Compound	Space group	Theory	Result
NdOPZn	R-3m, #166	MACE-MPA-0 (machine-learned potential)	cell volume V (hexagonal axes, 24 atoms) 431.2 Å³; volume per atom 17.97 Å³
Br3Ca2PSn	P4/mmm, #123	rev-vdW-DF2	cell volume V (7 atoms) 203.7 Å³
Sn2IrO6	Pmn21	r²SCAN+rVV10	cell volume 207.5 Å³; number of formula units Z 2; volume per atom 11.53 Å³
Al2Li2SeTe3	C2, #5	DFT-r2SCAN	cell volume 453.4 Å³; number of formula units Z 2
B2Fe3U	P6/mmm, #191	CHGNet 0.3.0 (machine-learned potential)	cell volume V (Z = 1) 64.52 Å³; volume per atom 10.75 Å³
CuGaSe2	I-42m, #121	DFT-PBEsol	volume of the unit cell 370.8 Å³; number of formula units Z 4
O6PdY2Zn	R-3, #148	MACE-MPA-0 (machine-learned potential)	unit cell volume (hexagonal axes, 30 atoms) 370.4 Å³; volume per atom 12.35 Å³
Ag3GaLa2	Pmm2, #25	DFT-r2SCAN	unit cell volume (6 atoms) 146.0 Å³
GdAg15Al7[BO3(OH)](BO4)7	P1	DFT-r2SCAN	volume of the conventional unit cell (64 atoms) 699.5 Å³; volume per atom 10.93 Å³
C4NbTa3	C2/c, #15	DFT-PBE	unit-cell volume (32 atoms) 359.7 Å³; volume per atom 11.24 Å³
Sn2Ge3Se5	C2/m	PET-OMAD-S (machine-learned potential)	cell volume V 467.3 Å³; number of formula units Z 2; volume per atom 23.36 Å³
Hg4Mg2S3Se3	P1, #1	DFT-r2SCAN	cell volume V 318.1 Å³; number of formula units Z 1; volume per atom 26.51 Å³
DyN2Pa	R-3m, #166	DFT-r2SCAN	unit-cell volume (hexagonal axes, 12 atoms) 177.8 Å³
1:2 ordered perovskite Ba3MgNb2O9	-	DFT-r2SCAN	volume of the unit cell (Z = 1) 205.4 Å³
FeB-type HfSi	Pnma	PET-OMat-S (machine-learned potential)	volume of the unit cell 137.4 Å³; number of atoms in the cell 8
CoNiPt4	P4/nmm, #129	PET-OMat-S (machine-learned potential)	unit cell volume (Z = 2) 169.5 Å³
AsNbP3Ta3	Cm, #8	HSE03	unit cell volume 256.4 Å³; number of formula units Z 2
Br3Cs4PSn	P-6m2, #187	DFT-PBE	unit cell volume 468.6 Å³; number of atoms in the cell 9
Br2Cl2Cs2Pt	Pmm2, #25	DFT-PBEsol	volume of the conventional unit cell 266.4 Å³; number of formula units Z 1; volume per atom 38.06 Å³
HfMoTiZn	F-43m, #216	PET-OMat-S (machine-learned potential)	unit cell volume 273.1 Å³; number of atoms in the cell 16
Hg2MgS6Zn3	Cm, #8	SevenNet-0 (machine-learned potential)	conventional cell volume 549.1 Å³; number of atoms in the cell 24
SrRuRhP2	I-4m2	HSE03	unit cell volume (10 atoms) 183.2 Å³
hexagonal InNi2	P6_3/mmc, #194	DFT (LDA)	volume of the unit cell (6 atoms) 78.52 Å³
ZrTiO4	I-4m2	SevenNet-l3i5 (machine-learned potential)	unit cell volume 159.8 Å³; number of atoms in the cell 12; volume per atom 13.31 Å³